Simulation summary

P-1 HfZrO4(001) [baddeleyite (001)] on R-3m GeSb2Te4(0001)
functional: r2SCAN+rVV10 with HSE06 band edges
valence band offset ΔE_v (positive if lower in GeSb2Te4): -3.54 eV
conduction band offset ΔE_c (positive if lower in GeSb2Te4): 1.60 eV

cubic ZrIrSn (F-43m), Ir-193 Mossbauer data
functional: DFT-r2SCAN
Ir IS vs. Ir metal: 1.02 mm/s
Ir quadrupole splitting: 0.00 mm/s

rhombohedral Sc4PtNi2In (R-3m)
functional: MACE-MPA-0 (machine-learned potential)
remark: without LO-TO splitting
top zone-centre optical mode: 216 cm^-1

orthorhombic Ba12MgAu5 (Immm)
functional: DFT-r2SCAN
net spin moment: 0.06 μ_B/atom

monoclinic LiNpF6 (C2/m)
functional: r2SCAN+U
theoretical electronic band gap: 1.99 eV

tetragonal MgBeSe2 (I-42d), point defect Cu_Mg
functional: r2SCAN, against HSE06's band edges
defect donor level below the conduction band edge: 3.45 eV
acceptor ionization energy ΔE_A from the valence band edge: 1.37 eV
deepest defect energy level (above the VBM or below the CBM, whichever is closer): 1.37 eV

monoclinic tantalum oxide nitride (TaON) (C2/m), point defect Co_Ta, most favourable growth environment for this defect, position 4i, (x, y, z) = (0.19, 0, 0.8)
functional: r2SCAN with HSE06 band edges
defect formation enthalpy with the Fermi energy at midgap: 5.24 eV

orthorhombic CuBSe2 (Pna2_1)
functional: DFT-r2SCAN
Frohlich constant for electrons: 0.163
electron polaron binding energy: 7.6 meV
effective mass of the electron polaron: 0.56 m_e
hole Fröhlich parameter α_h: 0.156
polaron binding energy for holes: 7.2 meV
hole polaron effective mass: 0.47 m_e